DFT results

Formula	Space group	Method	Remark	Result
ZnIn3PTe4	P1	GGA-PBEsol	-	cell volume V (9 atoms) 278.4 Å³; volume per atom 30.94 Å³
WGeSn	C2/m	GGA-PBEsol	-	cell volume (12 atoms) 205.0 Å³
CaCu$_2$	P6/mmm, no. 191	r²SCAN	-	unit cell volume (Z = 1) 57.96 Å³
Mn$_3$Sn	Fm$\bar{3}$m, no. 225	SevenNet-0 (machine-learned potential)	not the ground state	cell volume V 228.2 Å³; number of atoms in the cell 16; volume per atom 14.26 Å³
InMoO$_3$	Cm, no. 8	r²SCAN	-	cell volume 458.1 Å³; number of formula units Z 6
rock-salt InSe	-	LDA	-	unit cell volume 191.0 Å³; number of formula units Z 4; volume per atom 23.87 Å³
Ba$_2$ScAgO$_4$	P4/mmm, no. 123	HSE	-	unit cell volume (8 atoms) 143.3 Å³
Li$_{12}$Mg$_3$Hf$_2$Zr$_7$N$_{18}$	C2/m, no. 12	r²SCAN	-	cell volume (Z = 2) 877.0 Å³
CaMgAuIn	Amm2, no. 38	r²SCAN	-	cell volume V 376.5 Å³; number of atoms in the cell 16; volume per atom 23.53 Å³
CdZnF$_4$	Cmmm, no. 65	PET-OMat-S (machine-learned potential)	-	unit-cell volume 169.3 Å³; number of formula units Z 2
ZrRu5Si4	P4/mmm	HISS	-	volume of the unit cell (10 atoms) 129.9 Å³; volume per atom 12.99 Å³
CaVS$_3$	P4mm, no. 99	GGA-PBEsol	-	unit cell volume (Z = 1) 106.4 Å³; volume per atom 21.28 Å³
LiCdInTe$_3$	P1, no. 1	GGA-PBEsol	-	unit-cell volume 197.2 Å³; number of atoms in the cell 6; volume per atom 32.87 Å³
MgHf$_2$Zn	P4mm, no. 99	WC	-	cell volume V 77.87 Å³; number of formula units Z 1
LiH	P6$_3$/mmc, no. 194	optB88-vdW	-	unit-cell volume 38.56 Å³; number of formula units Z 2
Hf6C5	C2/m	r²SCAN	-	unit cell volume 298.9 Å³; number of atoms in the cell 22; volume per atom 13.59 Å³
Pb4SSe3	Pmm2	rev-vdW-DF2	-	cell volume (8 atoms) 229.3 Å³; volume per atom 28.66 Å³
PtFe$_2$Pd	P4/mmm, no. 123	PET-OMat-S (machine-learned potential)	-	unit-cell volume (4 atoms) 55.54 Å³
MgHgS2	I-42d	r2SCANh	-	unit cell volume 385.5 Å³; number of formula units Z 4; volume per atom 24.09 Å³
CoNi2RhAl4	Imma	PET-OMat-S (machine-learned potential)	-	cell volume 396.7 Å³; number of formula units Z 4; volume per atom 12.40 Å³
Pt$_4$GaSn	P4/mmm, no. 123	MACE-MPA-0 (machine-learned potential)	-	cell volume V 109.9 Å³; number of formula units Z 1; volume per atom 18.32 Å³
WCrSe4	P-6m2	rev-vdW-DF2	-	volume of the unit cell (6 atoms) 118.4 Å³
orthorhombic YCrO$_3$	-	PET-OMat-S (machine-learned potential)	not the ground state	unit-cell volume (Z = 4) 227.6 Å³
MgScCuTe$_3$	P2$_1$/m, no. 11	r2SCAN+rVV10	-	cell volume 302.3 Å³; number of formula units Z 2; volume per atom 25.20 Å³
La2RhAl4Ge2	I4/mmm	MACE-MPA-0 (machine-learned potential)	-	unit cell volume (Z = 2) 381.4 Å³
cubic Na$_2$S	-	HSEsol	-	unit cell volume (Z = 4) 271.8 Å³
defect chalcopyrite CdGa$_2$Se$_4$	-	GGA-PBE	-	volume of the conventional unit cell 378.2 Å³; number of atoms in the cell 14
Ca6SeTe5	C2/m	GGA-PBEsol	-	cell volume (Z = 2) 723.4 Å³
TaCuZn$_2$	P4/mmm, no. 123	r²SCAN	-	cell volume 56.37 Å³; number of formula units Z 1
CuPt-ordered Ga2PAs	R3m	WC	-	unit cell volume (hexagonal axes) 261.3 Å³; number of formula units Z 3
VN	Fm-3m	GGA-PBE	-	unit-cell volume 69.84 Å³; number of formula units Z 4; volume per atom 8.730 Å³
CoPt$_3$Ge$_2$Si$_2$	Pm, no. 6	MACE-MPA-0 (machine-learned potential)	-	cell volume 120.6 Å³; number of formula units Z 1